* Mg$_{3}$Sc$_{2}$Os (P4/mmm): AM05 cell volume V (6 atoms) 123.8 Å³
* Li$_{2}$TaP$_{2}$ (P$\bar{3}$m1): r2SCAN meta-GGA cell volume V (Z = 1) 77.20 Å³
* U$_{3}$N$_{5}$ (Fdd2): r2SCAN meta-GGA volume of the conventional unit cell (Z = 16) 1818 Å³, volume per atom 14.20 Å³
* BaZnPb$_{6}$ (P4/mmm): PET-MAD-S 1.6 (machine-learned potential) volume of the unit cell 268.7 Å³, number of formula units Z 1